compound, space group, method, remark, mixing enthalpy with respect to I4/mmm Mn2Ge and I4/mmm Mn2Ga [meV per atom]
Mn4GaGe, Cmcm, optPBE-vdW, doubtful: it includes the strain energy of another functional's geometry, 8.262